Calculated properties

## intermetallic SrIr2Zn9 (I41/amd), Mössbauer signal from 193Ir nuclei
r²SCAN results
isomer shift at Ir nuclei with respect to a metallic Ir absorber: 0.09 mm/s

## YIrSi (yttrium iridium silicide) (P4/nmm), Mössbauer signal from 193Ir nuclei
r²SCAN results
isomer shift at Ir nuclei with respect to a metallic Ir absorber: 0.08 mm/s

## intermetallic Co3Ir2Pt2 (C2/m), Mössbauer signal from 193Ir nuclei
r²SCAN results
isomer shift at Ir nuclei with respect to a metallic Ir absorber: 0.29 mm/s

## intermetallic Hf2MoIr (Fm-3m), Mössbauer signal from 193Ir nuclei
r²SCAN results
isomer shift at Ir nuclei with respect to a metallic Ir absorber: 1.23 mm/s
Ir quadrupole splitting: 0.00 mm/s

## Sc3IrGe2 (scandium iridium germanide) (Pnma), Mössbauer signal from 193Ir nuclei
r²SCAN results
isomer shift at Ir nuclei with respect to a metallic Ir absorber: 1.26 mm/s

## intermetallic ZrFeIrIn (F-43m), Mössbauer signal from 193Ir nuclei
r²SCAN results
isomer shift at Ir nuclei with respect to a metallic Ir absorber: 0.42 mm/s

## intermetallic VIrGa (Cmcm), Mössbauer signal from 193Ir nuclei
r²SCAN results
isomer shift at Ir nuclei with respect to a metallic Ir absorber: 0.25 mm/s

## intermetallic LaIrAuGa2 (P4/nmm), Mössbauer signal from 193Ir nuclei
r²SCAN results
isomer shift at Ir nuclei with respect to a metallic Ir absorber: 0.92 mm/s

## intermetallic NbCoIrAl (F-43m), Mössbauer signal from 193Ir nuclei
r²SCAN results
isomer shift at Ir nuclei with respect to a metallic Ir absorber: 1.20 mm/s
Ir quadrupole splitting: 0.00 mm/s

## Ca2IrB10 (calcium iridium boride) (Pbam), Mössbauer signal from 193Ir nuclei
r²SCAN results
isomer shift at Ir nuclei with respect to a metallic Ir absorber: 0.97 mm/s

## BaIr2B2 (barium iridium boride) (Fddd), Mössbauer signal from 193Ir nuclei
r²SCAN results
isomer shift at Ir nuclei with respect to a metallic Ir absorber: 0.96 mm/s

## intermetallic Y4IrAu3 (P4/mmm), Mössbauer signal from 193Ir nuclei
r²SCAN results
isomer shift at Ir nuclei with respect to a metallic Ir absorber: 1.55 mm/s

## intermetallic ZrRhIrPt (Pmmm), Mössbauer signal from 193Ir nuclei
r²SCAN results
isomer shift at Ir nuclei with respect to a metallic Ir absorber: 0.53 mm/s

## intermetallic LaScIr (Pnma), Mössbauer signal from 193Ir nuclei
r²SCAN results
isomer shift at Ir nuclei with respect to a metallic Ir absorber: 2.42 mm/s

## AgCoIrF6 (silver cobalt iridium fluoride) (P-31c), Mössbauer signal from 193Ir nuclei
r²SCAN results
isomer shift at Ir nuclei with respect to a metallic Ir absorber: -3.08 mm/s

## HfNi2Ir (P4/mmm), 193Ir Mössbauer spectrum
r²SCAN results
isomer shift at Ir nuclei with respect to a metallic Ir absorber: 1.08 mm/s

## intermetallic TiIr2Cu (P4/mmm), Mössbauer signal from 193Ir nuclei
r²SCAN results
isomer shift at Ir nuclei with respect to a metallic Ir absorber: 0.64 mm/s

## intermetallic La6IrAg2 (P21/c), Mössbauer signal from 193Ir nuclei
r²SCAN results
isomer shift at Ir nuclei with respect to a metallic Ir absorber: 3.94 mm/s

## La6IrGe2 (lanthanum iridium germanide) (P-62m), Mössbauer signal from 193Ir nuclei
r²SCAN results
isomer shift at Ir nuclei with respect to a metallic Ir absorber: 2.11 mm/s

## intermetallic Zr2IrGa2 (P4/mbm), Mössbauer signal from 193Ir nuclei
r²SCAN results
isomer shift at Ir nuclei with respect to a metallic Ir absorber: -0.08 mm/s

## intermetallic Ca2Ir2Al (C2/c), Mössbauer signal from 193Ir nuclei
r²SCAN results
isomer shift at Ir nuclei with respect to a metallic Ir absorber: 1.55 mm/s

## intermetallic Nb2Ni2Ir (P4/mbm), Mössbauer signal from 193Ir nuclei
r²SCAN results
isomer shift at Ir nuclei with respect to a metallic Ir absorber: 0.59 mm/s

## Ni3IrB2 (nickel iridium boride) (C2/m), Mössbauer signal from 193Ir nuclei
r²SCAN results
isomer shift at Ir nuclei with respect to a metallic Ir absorber: -0.02 mm/s

## intermetallic IrAu2Sn4 (C2/m), Mössbauer signal from 193Ir nuclei
r²SCAN results
isomer shift at Ir nuclei with respect to a metallic Ir absorber: -0.50 mm/s

## NiIrCu (Cmcm), 193Ir Mössbauer spectrum
r²SCAN results
isomer shift at Ir nuclei with respect to a metallic Ir absorber: 0.52 mm/s

## intermetallic MgZr2Ir2 (P4/mbm), Mössbauer signal from 193Ir nuclei
r²SCAN results
isomer shift at Ir nuclei with respect to a metallic Ir absorber: 1.69 mm/s

## intermetallic MnRuIr2 (I4/mmm), Mössbauer signal from 193Ir nuclei
r²SCAN results
isomer shift at Ir nuclei with respect to a metallic Ir absorber: 0.78 mm/s

## intermetallic Sr2FeIr2 (Immm), Mössbauer signal from 193Ir nuclei
r²SCAN results
isomer shift at Ir nuclei with respect to a metallic Ir absorber: 1.96 mm/s